At the SevenNet-l3i5 (machine-learned potential) level, Pb₂HfTiO₆ (#99) shows a unit-cell volume (10 atoms) of 139.1 Å³ and a volume per atom of 13.91 Å³.
According to PET-MAD-S 1.6 (machine-learned potential), InAuS₃ (#9) has a unit-cell volume of 483.4 Å³ and a number of formula units Z of 4.
At the GGA-PBEsol level, Zr₄SnSiGe₂ (#8) shows a cell volume V of 608.7 Å³ and a number of atoms in the cell of 32.
At the revPBE level, Ga₂AlSb₃ (#119) shows a unit cell volume (Z = 2) of 374.4 Å³.
At the BEEF-vdW level, Ta₂Au₂In (#139) shows a unit-cell volume of 195.9 Å³, a number of atoms in the cell of 10 and a volume per atom of 19.59 Å³.
At the rev-vdW-DF2 level, Hf₅S₃Se₆Te (#156) shows a unit cell volume of 367.0 Å³, a number of formula units Z of 1 and a volume per atom of 24.47 Å³.
According to r²SCAN, Zr₂Ir₃Si (#166) has a cell volume V (hexagonal axes, 18 atoms) of 290.9 Å³.
At the LDA level, TaMoS₄ (#51) shows a unit cell volume (Z = 2) of 210.1 Å³ and a volume per atom of 17.50 Å³.
According to optB86b-vdW, BaAg₂Si₂ (#139) has a unit cell volume (Z = 2) of 214.4 Å³.
According to r²SCAN, B2 ScAl (Pm-3m) has a unit-cell volume (Z = 1) of 38.34 Å³ and a volume per atom of 19.17 Å³.
At the r2SCAN+D3(BJ) level, HfZr₂SSe₅ (#156) shows a unit cell volume (Z = 1) of 224.1 Å³.
At the r²SCAN level, Cd₄ZnHgS₄Se₂ (#8) shows a conventional cell volume (Z = 2) of 611.6 Å³ and a volume per atom of 25.49 Å³.
At the MACE-MPA-0 (machine-learned potential) level, FeCo2Si2 (Pmma) shows a cell volume V (Z = 2) of 118.4 Å³.
According to GGA-PBEsol, PbHgSe2 (P3m1) has a unit cell volume of 116.7 Å³, a number of atoms in the cell of 4 and a volume per atom of 29.18 Å³.
At the r²SCAN level, K₆ZnSe₄ (#186) shows a cell volume V of 710.6 Å³ and a number of atoms in the cell of 22.
According to PET-OMat-S (machine-learned potential), Si2N2O (Cmc21) has a unit cell volume (Z = 4) of 243.1 Å³.